Mg<sub>2</sub>Hg<sub>3</sub>Se<sub>3</sub>Te<sub>2</sub> (R3m); PBEsol+D3(BJ); unit cell volume (hexagonal axes, 30 atoms) 885.7 Å³
Ti<sub>3</sub>AuSb<sub>5</sub> (Pnma); r2SCAN+rVV10; volume of the conventional unit cell 755.3 Å³; number of atoms in the cell 36
cerium hexaboride (Pm-3m); r2SCAN meta-GGA; unit cell volume 69.81 Å³; number of formula units Z 1
PbHgSSe (P3m1); GGA-PBEsol; cell volume V 386.6 Å³; number of formula units Z 3; volume per atom 32.22 Å³
Cu<sub>3</sub>NbSe<sub>3</sub>Te (R3m); GGA-PBEsol; volume of the unit cell (hexagonal axes) 543.1 Å³; number of formula units Z 3
Cs3LuBrCl5 (P1); r2SCAN meta-GGA; volume of the conventional unit cell (10 atoms) 385.4 Å³
BaPbTi<sub>2</sub>O<sub>6</sub> (I4mm); GGA-PBE (remark: doubtful: it relaxed to a cell whose proportions differ from the given one's by over 8%); volume of the conventional unit cell 279.4 Å³; number of atoms in the cell 20
CrPTe<sub>3</sub> (C2/m); r2SCAN+rVV10; conventional cell volume 550.4 Å³; number of atoms in the cell 20
Ti<sub>2</sub>Co<sub>2</sub>Cu<sub>2</sub>GaAl (P-4m2); PET-OMat-S (machine-learned potential); volume of the unit cell 103.7 Å³; number of atoms in the cell 8
SrHfZn6Ge3 (P-6); GGA-PBEsol; unit cell volume 192.2 Å³; number of formula units Z 1; volume per atom 17.47 Å³
VPd<sub>3</sub> (Pm-3m); SCAN; cell volume (4 atoms) 57.32 Å³
Bi4Se7S (Cm); rev-vdW-DF2; conventional cell volume 654.9 Å³; number of atoms in the cell 24; volume per atom 27.29 Å³
Mg2Rh4ZnSi (P4/mmm); MACE-MPA-0 (machine-learned potential); cell volume V (Z = 1) 111.8 Å³; volume per atom 13.97 Å³
HgZn<sub>6</sub>Se<sub>7</sub> (R3m); HSE06 hybrid DFT; unit cell volume (hexagonal axes) 1008 Å³; number of formula units Z 3
Ba<sub>4</sub>IrRh<sub>3</sub>Sb<sub>4</sub>F<sub>4</sub> (I-42m); GGA-PBEsol; cell volume V (Z = 2) 705.5 Å³
LiSbS2 (P4/mmm); revTPSS; cell volume 79.07 Å³; number of atoms in the cell 4; volume per atom 19.77 Å³